Simulation summary

| formula | space group | system | theory | interstitial aluminum binding energy [eV] | voltage for inserting one aluminum atom [V] | relaxation volume of one Al interstitial [Å³] | change in the cell's net magnetic moment due to a single aluminum interstitial [μ_B] |
|---|---|---|---|---|---|---|---|
| Pd<sub>5</sub>B | P2<sub>1</sub>/c | Al in an interstitial position | DFT-r2SCAN | 0.17 | 0.06 | 19.2 | 0.00 |